Simulation summary

Task: estimate the HSE06 result for TiRhPtZn (I-4m2, no. 119).
Answer: DOS near EF (about ±0.4 eV) 0.411 states/eV per atom

Q: What does r2SCAN+rVV10 give for YLuTa2N4 (P-3m1, no. 164) ((3,3) superlattice)?
A: The DOS near EF (about ±0.4 eV) is 0.030 states/eV per atom.

Q: What does HSE06 give for a neutral Bi-site vacancy (site 2 of 2) in Sc4PAsBi2 (P2/m, no. 10) (supercell size: 32 atoms)?
A: The DOS near EF (about ±0.4 eV) is 0.283 states/eV per atom.

Q: What does HSE06 give for RhCdAuZn3 (I4/mmm, no. 139)?
A: The DOS near EF (about ±0.4 eV) is 0.221 states/eV per atom and the E_mix (ref. RhAu2Zn3 and RhCd2Zn3, both P4/mmm) is -23.63 meV atom⁻¹.